NiPd3 [Pm-3m]; DFT-r2SCAN; magnetic moment: 2.02 μB/formula unit
GaCrHg4O7 [P63/mmc]; PBE+U (remark: another spin order may be lower); magnetic moment: 2.98 μB/formula unit
PuGe2 [P6/mmm]; HISS (remark: not the ground state); magnetic moment: 4.94 μB/formula unit
FeHfBC [P4/nmm]; DFT-r2SCAN (remark: not the ground state); magnetic moment: 1.53 μB/formula unit
Pd5Te [C2/m]; DFT-r2SCAN; magnetic moment: 0.00 μB/formula unit
CuPbTlGeO4 [P21/c]; r²SCAN+U; magnetic moment: 0.00 μB/formula unit
Zn2Ba3O5 [P21/c]; DFT-r2SCAN; magnetic moment: 0.00 μB/formula unit
V2O5 [C2]; r²SCAN+rVV10; magnetic moment: 0.00 μB/formula unit
MoLi2O2 [Immm]; r²SCAN+U; magnetic moment: 0.00 μB/formula unit
PrNiSn2 [Cmcm]; DFT-r2SCAN (remark: 4f moments left out); magnetic moment: 0.00 μB/formula unit
MgIrCl6 [C2]; r²SCAN+rVV10; magnetic moment: 1.00 μB/formula unit
AlCuCo2 [Fmmm]; HISS (remark: doubtful: the cell isn't fully relaxed; another spin order may be lower); magnetic moment: 3.49 μB/formula unit
BaGe2 [P4332]; DFT-PBEsol; magnetic moment: 0.00 μB/formula unit
Cu17S8 [P-1]; DFT-r2SCAN; magnetic moment: 0.00 μB/formula unit
InNa3SiO5 [Pna21]; DFT-r2SCAN; magnetic moment: 0.00 μB/formula unit
GaNa5S4 [P-421c]; DFT-r2SCAN; magnetic moment: 0.00 μB/formula unit
Cs4IrS4 [C2/m]; r²SCAN+D3(BJ) (remark: not the ground state); magnetic moment: 3.00 μB/formula unit
BaMn2Sb2O7 [C2]; DFT-r2SCAN (remark: another spin order may be lower); magnetic moment: 8.00 μB/formula unit
Al5Co4Mn [P4/mmm]; DFT (LDA) (remark: other calculations of this phase find no net moment); magnetic moment: 1.87 μB/formula unit
AlZr3 [Pm-3m]; r²SCAN0; magnetic moment: 0.00 μB/formula unit
Ba2OCN2 [R-3m]; HSE06+D3; magnetic moment: 0.00 μB/formula unit
VLa2MgO6 [R-3]; MS-B86bl; magnetic moment: 1.0 μB/formula unit
Cu2NiCo2 [I4mm]; HISS (remark: doubtful: the cells may be in different spin or electronic states, so their differences needn't come from the stated change; another spin order may be lower); magnetic moment: 4.56 μB/formula unit
Ta3AlN6 [Ia-3]; DFT-r2SCAN; magnetic moment: 0.00 μB/formula unit